First-principles data

formula & space group & method & unit cell volume (hexagonal axes) [Å³] & number of formula units Z \\
\hline
CuPt-ordered InAlP2 & R3m & MACE-MPA-0+D3(BJ) (machine-learned potential) & 275.2 & 3 \\